Calculated properties

When C10H9Cl3IO4S4 (P-1) is calculated with r²SCAN+rVV10, the mean Bader effective charge QB of C is -0.13 e, the mean Bader effective charge QB of H is 0.09 e, the mean Bader effective charge QB of O is -1.05 e, the mean Bader effective charge QB of S is 0.41 e, the mean Bader effective charge QB of I is 0.31 e and the mean Bader effective charge QB of Cl is 0.93 e.
When wolframite-type ScNbO4 is calculated with PBEsol, the formation energy from the elements is -3.20 eV per atom.
When Ir(001) on HfO2(001) (tetragonal zirconia structure) is calculated with r²SCAN+rVV10, the interlayer distance at the interface is 1.67 Å.
We ran r2SCAN on GdTaO4 (P2/c) (at 600 K) and found that its third- to second-order force ratio F3/F2 in percent at classical thermal displacements is 20, its 100 × τ_4ph⁻¹/τ_total⁻¹ for heat-carrying modes is 8 and its percentage contribution of tunneling to thermal conductivity is 13.
We ran r2SCAN on ordered Ga0.75Al0.25Sb (Amm2) (ε_[001] = +2.4%, uniaxial) and found that its frequency of the lowest Γ-point optical mode (negative values denote imaginary frequencies) is 45.25 1/cm.
When KNa2MnBr6 (P1) is calculated with r²SCAN+U+rVV10, the density-of-states mass of conduction electrons is 7.8 m_0, the CB effective density of states at room temperature is 5.4e+20 cm⁻³, the CB1–CB2 separation within the CBM spin channel is 4.21 eV, the absolute energy difference between the majority- and minority-spin conduction band edges is 2.98 eV, the hole effective mass mh* is 13 m_0 and the effective hole mass for density of states calculations is 8.7 m_0.
When Sr3Pd4As4 (Pmmm) is calculated with r2SCAN, the average volume per atom is 21.7 A^3/atom.
When the point defect Mg(Ga) in CuMg2GaS4 (I-42m) (under the most favorable growth conditions for the defect) is calculated with r²SCAN with HSE06 band edges (remark: further charges may be stable), the formation energy for EF in the middle of the band gap is 0.21 eV.